First-principles data

- Li2CaAg2As2 (space group R-3m): LDA (remark: doubtful: it includes the strain energy of another functional's geometry) formation energy -0.6 eV/atom
- CdBeSe2 (space group Pna21): HSE06 complexity factor of the holes in HSE06 0.9, hole mass in HSE06, in the lightest direction 0.46 mₑ, hole mass in HSE06, in the heaviest direction 1.28 mₑ, least vertical distance from the holes' band to the next, near its edge, in HSE06 0.04 eV, assured complexity factor of the holes in HSE06 0.9, assured density-of-states mass of the holes in HSE06 0.67 mₑ
- IGZO (space group P2/m), vacancy-nitrogen pair (V_O–N_O), ordered alloy: PBE0 (remark: the host may rearrange around N_O–v_O(+4); N_O–v_O(+4) may not be converged; the host may rearrange around N_O(+2)) binding energy (positive if they attract) (N_O(+2) + v_O(+2) → N_O–v_O(+4)) -0.29 eV
- YCo3Ni2 (space group P6/mmm), 120° spin structure: PBEsol mean distance to the nearest neighbour 2.459 Å
- Pt5In (space group P-62m): vdW-DF-cx density of states within about 0.2 eV of the Fermi level 1.097 states/eV per atom
- Li4HCl2Br (space group P2/m): PBEsol0 theoretical smallest direct gap 5.643 eV
- CoAl(110) in contact with Mo2C(111): r2SCAN+rVV10 work of separation 3.30 J/m², work of adhesion (at most twice the metal's surface energy) 3.30 J/m², contact angle 76.6 degrees, spacing 1.70 Å
- Zn2Sn2Sb3As (space group C2), electrons: HSE06 with spin–orbit coupling Seebeck coefficient at 900 K (doping 1e+18 per cm³) -218 μV/K, Seebeck coefficient at 900 K (doping 1e+19 per cm³) -274 μV/K, Seebeck coefficient at 900 K (doping 1e+20 per cm³) -149 μV/K